Calculated properties

Ti3Co2In3 in P-62m by DFT-r2SCAN → colour CIELAB (L*) 79, colour CIELAB (a*) 1, colour CIELAB (b*) 3, colour CIELAB (C*) 3
PbGaCl3 in C2/m by r2SCAN+rVV10 → electrons per atom (filled shells, Pb 6s) 2.0, band centre from the valence band top (filled shells, Pb 6s) -6.41 eV, electrons per atom (filled shells, Pb 6p) 1.2, electrons per atom (filled shells, Ga 4s) 1.9, band centre from the valence band top (filled shells, Ga 4s) -2.43 eV, electrons per atom (filled shells, Ga 4p) 0.8
Hf2RhGe2 in P4/mbm by DFT-r2SCAN → states at the Fermi level 0.40 per eV per atom
InNbF5 in Imma by PBEsol+DMFT → largest lasting moment of a d shell in the paramagnet 0.919 μB, largest instantaneous moment of a d shell 1.315 μB
V2BeP in P2_1/m by DFT-r2SCAN → density 5.20 g/cm³, energy above competing phases 35 meV/atom, states at Fermi level 0.59 per eV per atom
Ta4CoCu in P4/mcc by DFT-r2SCAN → states at the Fermi level 1.00 per eV per atom
Nb2AuC in P63/mmc, +3% biaxial strain in the (11-20) plane, other dimensions held by DFT-PBEsol → density of states within about 0.2 eV of the Fermi level 0.541 states/eV per atom, energy relative to the unstrained cell 36.14 meV/atom, mean in-plane stress, positive in tension 12.46 GPa
Ir2ZnB2 in I4/mmm by DFT-r2SCAN → phonon energy below which half of the resistivity at 77 K lies 13 meV
Mg3SbN in Pm-3m by DFT-r2SCAN → elastic constant (C11) 158 GPa, elastic constant (C12) 50.1 GPa, elastic constant (C44) 80.0 GPa
U2SbN2 in I4/mmm by DFT-r2SCAN → quadrupole coupling size (N) 0.159 MHz, highest NQR line (N) 0.158 MHz
Rb2HfO2(OH)2 in C2/m by DFT-HSE06 → calculated least direct gap 5.59 eV, calculated band gap with spin-orbit coupling 5.49 eV, calculated least direct gap with spin-orbit coupling 5.57 eV
Mo3S3SeTe2 in Cm by PET-MAD-S 1.6+D3(BJ) (machine-learned potential) → lowest optical phonon at the zone centre (negative if imaginary) 102.4 cm⁻¹
Na4BeF6 in Cc by DFT-r2SCAN → energy above hull 68 meV/atom, cohesive energy 4.29 eV/atom, density 2.37 g/cm³
ScPtSb(110) on HfSiO4(101) by r2SCAN+rVV10 → work of separation 1.35 J/m², shortest distance across 2.11 Å, interface dipole 1.58 eV
La6RhBi2 in P-62m by r2SCAN+rVV10 → shear modulus 21.8 GPa, Young's modulus 56.8 GPa, Poisson ratio 0.30, density 7.82 g/cm³, hydrostatic bulk modulus 47.0 GPa, universal anisotropy index 0.02
NdZn(100) deposited on ThCl4(001) by r2SCAN+rVV10 with HSE06 band edges (remark: this method failed a lab check: a barrier's change between two metals on one substrate; 4f levels left out) → electron barrier 0.46 eV, hole barrier 4.62 eV
L12 MnNi3 by DFT-r2SCAN → unscreened plasma energy of free electrons 5.89 eV, lowest plasmon 7.74 eV, sunlight absorbed by an opaque piece 38 %, daylight through a 10 nm film 13 %, mean interband ε2 from 800 to 2500 nm 27
BaZnGaAl2 in I4mm by DFT-r2SCAN → interband ε2 (0.5 eV) 40, interband ε2 (0.75 eV) 27, interband ε2 (1 eV) 20, interband ε2 (1.25 eV) 19, interband ε2 (1.5 eV) 20, interband ε2 (2 eV) 27
AuCu3-type UIr3 by rSCAN → calculated band gap 0.00 eV [experiment: band gap = 0 eV (AuCu3 type, a metal, no gap)]
Be(H2PO2)2 in P41212 by DFT-HSE06 → calculated least direct gap 7.52 eV, calculated band gap with spin-orbit coupling 7.52 eV
Os on top of CdTe(001) by DFT-r2SCAN → interface energy 2.66 J/m²
Rh3Te8 in R-3 by PBEsol + spin-orbit coupling → plasma energy (a) 2.7 eV, plasma energy (c) 1.8 eV
Li2Ga2Se3S in C2 by DFT-r2SCAN → energy above hull 3 meV/atom, cohesive energy 3.51 eV/atom, density 3.90 g/cm³
BaNb2V2O11 in R-3m by DFT-HSE06 → electronic permittivity 4.10, refractive index 2.02, birefringence 0.116, reflectance below the gap 0.115, electronic polarisability 30.5 Å³ per formula unit